r2SCAN+rVV10 predicts that CsCuHgS<sub>2</sub> (cesium copper mercury sulfide) (P2/c) has an energy above hull of 47 meV/atom, a cohesive energy of 3.02 eV/atom, a density of 5.78 g/cm³ and a formation energy with spin-orbit coupling of -0.659 eV/atom.
r2SCAN meta-GGA predicts that Zn2AlO2N (Cmc21) has an energy above hull of 10 meV/atom, a cohesive energy of 4.53 eV/atom and a density of 5.00 g/cm³.
r2SCAN+rVV10 predicts that AuAlS<sub>2</sub> (gold aluminum sulfide) (Cmme) has an energy above hull of 134 meV/atom, a cohesive energy of 4.14 eV/atom, a density of 5.30 g/cm³ and a formation energy with spin-orbit coupling of -0.702 eV/atom.
r2SCAN+U gives As<sub>2</sub>BaMoO<sub>8</sub> (P-3) an energy above hull of 16 meV/atom and a density of 4.86 g/cm³.
r2SCAN+rVV10 predicts that RbPbScBr6 (P-31c) has an energy above hull of 41 meV/atom, a cohesive energy of 3.54 eV/atom, a density of 4.09 g/cm³ and a formation energy with spin-orbit coupling of -1.615 eV/atom.
r2SCAN+U predicts that Ca<sub>2</sub>Fe<sub>2</sub>GaLaO<sub>8</sub> (Pm) has an energy above hull of 23 meV/atom and a density of 5.13 g/cm³.
r2SCAN meta-GGA gives the Rb-Au-Pb compound Rb<sub>3</sub>AuPb<sub>4</sub> (Pmmn) an energy above hull of 0.0 meV/atom, a cohesive energy of 2.48 eV/atom, a density of 6.41 g/cm³ and a formation energy with spin-orbit coupling of -0.380 eV/atom.
r2SCAN meta-GGA predicts that AsLiO<sub>4</sub>Zn (R3) has an energy above hull of 0.0 meV/atom, a cohesive energy of 4.24 eV/atom and a density of 3.94 g/cm³.
r2SCAN+U predicts that CaV2O4 (P1) has an energy above hull of 85 meV/atom and a density of 4.04 g/cm³.
r2SCAN+rVV10 gives Li<sub>2</sub>AgBr<sub>3</sub> (lithium silver bromide) (Imm2) an energy above hull of 35 meV/atom, a cohesive energy of 3.08 eV/atom and a density of 3.86 g/cm³.
r2SCAN meta-GGA predicts that CeLi<sub>2</sub>O<sub>6</sub>Te (R-3) has an energy above hull of 30 meV/atom, a cohesive energy of 4.91 eV/atom, a density of 5.29 g/cm³ and a formation energy with spin-orbit coupling of -2.256 eV/atom.
r2SCAN meta-GGA predicts that Dy2Zn(SO4)2(TeO3)2 (P-1) (remark: 4f levels left out) has an energy above hull of 0.0 meV/atom, a density of 5.45 g/cm³ and a formation energy with spin-orbit coupling of -2.082 eV/atom.
r2SCAN meta-GGA gives SrBi2TiO6 (R3) an energy above hull of 130 meV/atom, a cohesive energy of 5.05 eV/atom, a density of 7.23 g/cm³ and a formation energy with spin-orbit coupling of -2.146 eV/atom.
r2SCAN+rVV10 predicts that CsRb<sub>2</sub>Br<sub>3</sub> (cesium rubidium bromide) (P-3m1) has an energy above hull of 19 meV/atom, a cohesive energy of 3.14 eV/atom and a density of 3.55 g/cm³.
r2SCAN+rVV10 predicts that Cs3Sn2GeBr9 (P-3m1) has an energy above hull of 15 meV/atom, a cohesive energy of 3.09 eV/atom, a density of 4.33 g/cm³ and a formation energy with spin-orbit coupling of -1.306 eV/atom.
r2SCAN meta-GGA gives O<sub>12</sub>P<sub>2</sub>STaY (Cc) an energy above hull of 36 meV/atom, a cohesive energy of 5.88 eV/atom, a density of 3.52 g/cm³ and a formation energy with spin-orbit coupling of -2.591 eV/atom.